DFT results

When a Sb-site vacancy paired with Si replacing Sb (VSb–SiSb) in cubic GaSb is calculated with r²SCAN (remark: Si_Sb–v_Sb(-2) can rearrange into a lower defect; the host may rearrange around Si_Sb–v_Sb(-2); Si_Sb–v_Sb can rearrange into a lower defect), the metastable double acceptor level (1−/2−) above Ev is 0.31 eV.
When Si replacing Al paired with Ga replacing Al (SiAl–GaAl) in theta-Al₂O₃ is calculated with HSE, the metastable donor level (1+/0) above Ev is 6.00 eV, the metastable donor level (1+/0) below Ec is 0.57 eV, the metastable acceptor level (0/1−) above Ev is 5.57 eV and the metastable acceptor level (0/1−) below Ec is 1.00 eV.
We ran PBE0 on a Si-site vacancy (VSi) in sinoite (Si₂N₂O) (remark: the host may rearrange around v_Si(-2); v_Si can rearrange into a lower defect) and found that its metastable double acceptor level (1−/2−) above Ev is 2.82 eV.
When Y replacing Ti paired with N replacing O (YTi–NO) in anatase TiO₂ (I4₁/amd) is calculated with HSE (remark: N_O–Y_Ti(+4) has rearranged away from the named sites; N_O–Y_Ti(+4) may not be converged; the host may rearrange around N_O–Y_Ti(+4)), the metastable transition level (5+/4+) above Ev is 0.73 eV, the metastable transition level (5+/4+) below Ec is 2.92 eV, the metastable transition level (4+/3+) above Ev is 2.14 eV and the metastable transition level (4+/3+) below Ec is 1.51 eV.
When Ti on Si's site next to a vacancy of N in β-Si3N4 (P63/m) is calculated with HSE, the metastable triple donor level (3+/2+) above Ev is 0.61 eV, the metastable triple donor level (3+/2+) below Ec is 5.16 eV, the metastable double donor level (2+/1+) above Ev is 0.03 eV and the metastable double donor level (2+/1+) below Ec is 5.75 eV.
When Al on Si's site next to interstitial H in ZrSiO4 (I41/amd) is calculated with r²SCAN, the metastable acceptor level (0/1−) above Ev is 5.29 eV and the metastable double acceptor level (1−/2−) above Ev is 3.35 eV.
We ran r²SCAN on Ga on Hf's site next to W on Hf's site in HfZrO4 (Pc) (an ordered alloy) (remark: some electrons of Ga_Hf–W_Hf(-7) may be the host's own; Ga_Hf–W_Hf(-7) may not be converged; the host may rearrange around Ga_Hf–W_Hf(-7); a level of Ga_Hf–W_Hf may be missing) and found that its metastable transition level (6−/7−) above Ev is 4.51 eV.
When As on Si's site next to Hf on Si's site in α-quartz SiO2 (P3221) is calculated with r²SCAN, the metastable donor level (1+/0) above Ev is 3.31 eV.